DFT results

monoclinic CsMnS$_{3}$C$_{3}$N$_{3}$ (P2$_{1}$/c) by r2SCAN => m$_{e}$* (DOS) 11 mₑ, effective density of states at the conduction band edge at room temperature 9.6e+20 cm⁻³, CB1–CB2 separation within the CBM spin channel 0.00 eV, hole density-of-states effective mass 12 mₑ, hole effective density of states (Nv) at room temperature 1e+21 cm⁻³, energy separation to the next valence band of the same spin 0.00 eV
monoclinic MoCs$_{2}$O$_{2}$S$_{2}$ (C2/c), (001) surface plane, 8.7 Å film by PET-MAD-S 1.6 (machine-learned potential) => surface energy σ 0.14 J m-2
tetragonal ZnYPO (P4/nmm) by r2SCAN => a-axis lattice thermal conductivity at room temperature (r2SCAN, phonon BTE) 9.65 W/mK, r2SCAN lattice thermal conductivity κ$_{L}$ in the b direction at room temperature from the phonon Boltzmann equation 9.65 W/mK, phonon thermal conductivity along the c axis at room temperature from r2SCAN Boltzmann transport calculations 4.19 W/mK, thermal-conductivity-weighted median phonon mean free path at room temperature from r2SCAN BTE calculations 20.8 nm, average LTC at room temperature excluding isotope scattering, from r2SCAN Boltzmann transport calculations 7.94 W/mK, four-phonon (4ph) share of scattering among the phonons responsible for heat transport at room temperature from the Peierls–Boltzmann equation in r2SCAN 8.4 %
NaBaAlS3 (Pnma) by r²SCAN shifted to the HSE06 gap => refractive index n along [100] at λ = 589 nm 2.12, index of refraction along b at a wavelength of 589 nm 2.10, n (E ∥ c, λ = 589 nm) 2.10
BaCuScTeSe2 (Cmcm), electrons by HSE06 + SOC => max. power factor/τ (T = 300 K) 4.2 ×10¹⁰ W/(m K² s), max. power factor/τ (T = 600 K) 11 ×10¹⁰ W/(m K² s), max. power factor/τ (T = 900 K) 20 ×10¹⁰ W/(m K² s)
tetragonal TaZrSi (I4/mmm) by HSE12 => min. optical phonon freq. at Γ (imag. as negative) 141.3 cm^-1
orthorhombic GaBi$_{3}$S$_{6}$ (Cmc2$_{1}$), sulfur-site nitrogen, site 8b at 0.16 0.24 0.78, in the growth that favours it most by r²SCAN+rVV10 with HSE06 band edges => E$_{form}$ (E$_{F}$ at midgap) 2.72 eV
monoclinic AlBeF$_{5}$ (C2/c) by r2SCAN => m$_{e}$*[010] 0.61 mₑ, effective electron mass m*$_{e}$ (⊥ to that direction) 0.60 mₑ
trigonal Al$_{2}$Ga$_{2}$N$_{3}$P (P3m1), +2.4% uniaxial strain along [1-100], other dimensions held by PBEsol (remark: doubtful) => room-temperature resistivity 31.7 μΩ-cm
normal spinel TiMg$_{2}$O$_{4}$, native oxygen interstitial by r²SCAN with HSE06 band edges => free-to-bound emission linewidth at room temperature (electron capture in charge state -1) 0.75 eV
Ta4CN (I-4m2) by r2SCAN => volume per atom 13.6 Å3/atom
Cs6Fe3Br14 (P1) by r²SCAN+U+rVV10 shifted to the HSE06 gap => calculated absorption onset relative to the band gap 0.95 eV, threshold energy for direct absorption of 10 per micrometer 2.98 eV, α at 589 nm (direct transitions only) 0.81 per μm, maximum theoretical PV efficiency for a 0.5-micrometer-thick absorber (direct absorption only) 10.0 %
half-Heusler NbFeSb (100) covered by cubic Ir (100) by r²SCAN+rVV10 => minimum interfacial distance 2.46 Å, interface dipole potential step ΔV 1.93 eV
monoclinic PaCs$_{2}$S$_{3}$ (C2/m) by r²SCAN+rVV10 => size of the spin moment per protactinium atom with spin-orbit interaction included 0.86 Bohr magnetons
rhombohedral PdBa$_{2}$ (R3m) by r²SCAN+rVV10 => occupation n_5p per Ba atom 6.0, centroid of the occupied Ba 5p PDOS (E$_{F}$ = 0) -14.28 eV, occupation n_4d per Pd atom 9.7, centroid of the occupied Pd 4d PDOS (E$_{F}$ = 0) -2.99 eV
hexagonal Al$_{5}$Ba$_{3}$ (P6$_{3}$/mmc) by r²SCAN, from the optical spectrum => plasma frequency ω$_{p}$ of the free electrons 2.51 eV
Cs3NaBe2H8 (P-3m1) by HSE06 => calculated band gap E$_{g}$ 5.31 eV
BaZnGa2Si (Imm2), (112) surface, ending in Ga over BaZnGa by r2SCAN => work function 3.51 eV
ML TiS$_{3}$ supported on TaS$_{2}$ by r²SCAN+rVV10 => unrelaxed W$_{sep}$ 0.304 J m-2, vertical separation d$_{z}$ at the interface 3.284 Å, contact work function 6.095 eV, change in E$_{vac}$ after adding the 2D layer -0.467 eV
cubic Si (100) covered by orthorhombic Cr$_{3}$C$_{2}$ (001) by r²SCAN+rVV10 (remark: this method failed a lab check: work of separation) => separation work 3.20 J m-2
SrCaZnN2 (I4mm) by r2SCAN => Sr-projected mean phonon frequency 148 cm^-1, Ca-projected mean phonon frequency 182 cm^-1, Zn-projected mean phonon frequency 186 cm^-1, N-projected mean phonon frequency 402 cm^-1
tetragonal AlInN$_{2}$ (I$\bar{4}$2d) by r2SCAN => % change in a per 1% change in cell volume 0.32, % change in c per 1% change in cell volume 0.36
trigonal Sc$_{3}$YC$_{2}$S$_{2}$ (P3m1) by HSE06 => calculated direct gap E$_{g}$^dir 1.20 eV, calculated band gap with SOC 0.46 eV
Pb2HfS4 (Pbam) by r²SCAN+rVV10 => V$_{zz}$(Pb) 14.8 ×10²¹ V/m², η$_{Q}$(Pb) 0.51, V$_{zz}$(Hf) -9.88 ×10²¹ V/m², η$_{Q}$(Hf) 0.69, magnitude of the Hf quadrupole coupling constant 805 MHz, highest-frequency Hf NQR line 164 MHz